Simulation summary

| Compound | Space group | Functional | Wavelength (dip in reflectance) [nm] | Reflectance (dip in reflectance) [%] |
|---|---|---|---|---|
| Sc8PSe3S3 | R-3m | DFT-r2SCAN | 420 | 17 |
| Ag4 Ba1 In4 | P4$_2$/nmc | DFT-r2SCAN | 500 | 64 |
| Mn2 Si1 | I4/mmm | DFT-r2SCAN | 510 | 50 |
| Ba2 Ca1 In3 Pt4 | P$\bar{4}$m2 | DFT-r2SCAN | 440 | 36 |
| Mg1 Pd1 Sn1 | F$\bar{4}$3m | DFT-r2SCAN | 440 | 12 |
| Al4 Au3 La2 Zn1 | P$\bar{4}$m2 | DFT-r2SCAN | 600 | 48 |
| AcMg2Au | Cmcm | DFT-r2SCAN | 690 | 60 |
| Co3 Si1 Zr2 | P6$_3$/mmc | DFT-r2SCAN | 520 | 54 |
| La2Pt2Ga | Cmmm | DFT-r2SCAN | 510 | 42 |
| Ge4 Mo1 Ti1 | C2/m | DFT-r2SCAN | 540 | 52 |
| Ba2 Ge4 Mg1 Pt3 | P$\bar{4}$m2 | DFT-r2SCAN | 410 | 30 |
| La4 S3 Te1 | P6$_3$/mmc | r2SCAN+rVV10 | 530 | 12 |